DFT results

In$_{2}$Ir$_{2}$La (I4/mmm); rev-vdW-DF2; volume of the unit cell (Z = 2) 224.5 Å³
VMnO$_{4}$ (Pmn2$_{1}$); MACE-MPA-0 (machine-learned potential); conventional cell volume 136.0 Å³; number of formula units Z 2
YAgCdCl6 (P-31c); r²SCAN+rVV10; unit cell volume (18 atoms) 457.7 Å³
Ta$_{2}$Pr$_{2}$O$_{7}$Cl$_{2}$ (C2/m); r2SCAN; unit cell volume (26 atoms) 387.4 Å³
Be$_{15}$SiB$_{2}$C$_{6}$ (Pmmn); r2SCAN; conventional cell volume 345.1 Å³; number of formula units Z 2
Heusler SnPd$_{2}$Mn; r2SCAN; cell volume V 261.0 Å³; number of formula units Z 4
SnHfSi$_{2}$O$_{8}$ (I$\bar{4}$m2); PBE; unit cell volume 266.4 Å³; number of formula units Z 2
AgPd (Pm); MACE-MPA-0 (machine-learned potential); unit-cell volume (Z = 3) 99.51 Å³
CuYS$_{2}$ (Pnma); PET-OMAD-S (machine-learned potential); volume of the conventional unit cell (Z = 4) 319.7 Å³
Co3Ga2Al2 (R-3m); SOGGA; unit-cell volume (hexagonal axes) 263.3 Å³; number of formula units Z 3
barium iridate (BaIrO$_{3}$) (P6$_{3}$mc); PBEsol; cell volume 145.2 Å³; number of atoms in the cell 10
Hg$_{5}$Se$_{2}$Te$_{3}$ (R$\bar{3}$m); PET-MAD-S 1.6 (machine-learned potential); unit-cell volume (hexagonal axes) 797.4 Å³; number of formula units Z 3; volume per atom 26.58 Å³